Calculated properties

CaGe(BO3)2 (C2/c) / r2SCAN / hole effective mass at 8° from the normal to the bc plane: 2.6 mₑ / b-axis hole effective mass: 4.3 mₑ / m_h* (8° from c): 17 mₑ
BaCaO2 (Pnma) / r2SCAN / hole effective mass along [100]: 0.73 mₑ / b-axis hole effective mass: 2.8 mₑ / hole effective mass along the c axis: 8.8 mₑ
LiAgIn2Se4 (I-4) / r²SCAN+rVV10 / in-plane (ab) hole effective mass: 0.97 mₑ / hole effective mass along the c axis: 1.0 mₑ
Cu2As4S3Cl2 (P2_1/m) / r²SCAN+rVV10 / b-axis hole effective mass: 2.4 mₑ / valence-band hole effective mass at an angle of 20° to the reciprocal axis c*: 6.3 mₑ / hole effective mass at 20 degrees from the crystallographic a direction: 10 mₑ
C10H7Br2NO3S (P-1) / r²SCAN+rVV10 / hole effective mass along [100]: 1.9 mₑ
LiTlHgF4 (P2_1/m) / r²SCAN+rVV10 / b-axis hole effective mass: 1.2 mₑ / valence-band hole effective mass at an angle of 13° to the reciprocal axis c*: 7.1 mₑ / hole effective mass at 13 degrees from the crystallographic a direction: 26 mₑ
CsAuF3 (C2/m) / r2SCAN / hole effective mass along the c axis: 0.94 mₑ / b-axis hole effective mass: 1.1 mₑ / hole effective mass along a*: 5.3 mₑ
Mn3O4F2 (P-1) / r²SCAN+U / hole eff. mass (3° from [1−10]): 1.7 mₑ / hole eff. mass (3° from [11−1]): 6.1 mₑ / hole eff. mass (12° from [111]): 46 mₑ